{"compound": "monoclinic InCs2Sb", "space_group": "P2_1/m", "method": "HSE06", "conventional cell volume (8 atoms) [Å³]": 400.0}
{"compound": "monoclinic Th2P2SeS", "space_group": "P2_1/m", "method": "MACE-MPA-0 (machine-learned potential)", "conventional cell volume [Å³]": 265.0, "number of formula units Z": 2}
{"compound": "orthorhombic GaAl2P3", "space_group": "Imm2", "method": "PET-MAD-S 1.6 (machine-learned potential)", "conventional cell volume [Å³]": 245.2, "number of formula units Z": 2}
{"compound": "Co4Cu", "space_group": "R-3m", "method": "MEAM (force field)", "conventional cell volume (hexagonal axes, Z = 3) [Å³]": 168.9, "volume per atom [Å³]": 11.26}
{"compound": "rhombohedral Ga3In2AsP4", "space_group": "R3m", "method": "PET-OMat-S+D3(BJ) (machine-learned potential)", "conventional cell volume (hexagonal axes) [Å³]": 685.3, "number of atoms in the cell": 30}
{"compound": "SiGe", "space_group": "P-3m1", "method": "LDA", "conventional cell volume [Å³]": 83.18, "number of formula units Z": 2}
{"compound": "orthorhombic AlAgS2", "space_group": "Pna2_1", "method": "r2SCAN", "conventional cell volume (Z = 4) [Å³]": 341.0}
{"compound": "tetragonal Ga2Co2Mn2SrGe2", "space_group": "P4mm", "method": "r2SCAN", "conventional cell volume [Å³]": 146.9, "number of formula units Z": 1}
{"compound": "MgZrZn", "space_group": "P4/nmm", "method": "r²SCAN+rVV10", "conventional cell volume [Å³]": 115.9, "number of formula units Z": 2, "volume per atom [Å³]": 19.32}
{"compound": "rhombohedral VCa3LiO6", "space_group": "R-3c", "method": "PBE+U", "conventional cell volume (hexagonal axes, Z = 6) [Å³]": 783.4, "volume per atom [Å³]": 11.87}
{"compound": "orthorhombic ScGeSbTe4", "space_group": "F222", "method": "MS2", "conventional cell volume (28 atoms) [Å³]": 833.3}
{"compound": "orthorhombic Au5Pd", "space_group": "Cmmm", "method": "r2SCAN", "conventional cell volume (12 atoms) [Å³]": 204.7}
{"compound": "monoclinic In2AlGa3Sb6", "space_group": "Cm", "method": "r2SCAN", "remark": "doubtful: the cells may differ in a second way, such as a distortion that only some of them made, so their differences needn't come from the stated change", "conventional cell volume (24 atoms) [Å³]": 596.1, "volume per atom [Å³]": 24.84}
{"compound": "trigonal Cu2Ni3Pt", "space_group": "P-3m1", "method": "PBEsol", "conventional cell volume (Z = 2) [Å³]": 138.3, "volume per atom [Å³]": 11.52}
{"compound": "orthorhombic SnCu2Ag", "space_group": "Amm2", "method": "PBEsol", "conventional cell volume (16 atoms) [Å³]": 246.2}
{"compound": "rhombohedral SnCd3Hg3TlSb3Se12", "space_group": "R3", "method": "r²SCAN+rVV10", "conventional cell volume (hexagonal axes, 69 atoms) [Å³]": 2091}